Within r2SCAN meta-GGA, tetragonal Ta4NiPt [P4/mcc] is found to have a quadrupole coupling size (Ni) of 25.8 MHz and a highest NQR line (Ni) of 12.9 MHz.

rhombohedral BaMgAg2 [R3m] was studied in r2SCAN meta-GGA, where its quadrupole coupling size (Mg) equals 10.7 MHz and its highest NQR line (Mg) equals 3.22 MHz.

hexagonal Hf3Ni2RhGa3 [P-62m] was studied in r2SCAN meta-GGA, where its quadrupole coupling size (Ni) equals 22.6 MHz, its highest NQR line (Ni) equals 11.3 MHz, its field gradient Vzz (Rh) equals 10.9 ×10²¹ V/m², its field gradient's asymmetry (Rh) equals 0.00, its field gradient Vzz (Ga) equals 3.61 ×10²¹ V/m² and its field gradient's asymmetry (Ga) equals 0.05.

orthorhombic Sr3ZnIn2 [Cmmm] was studied in r2SCAN meta-GGA, where its quadrupole coupling size (In) equals 19.3 MHz and its highest NQR line (In) equals 3.16 MHz.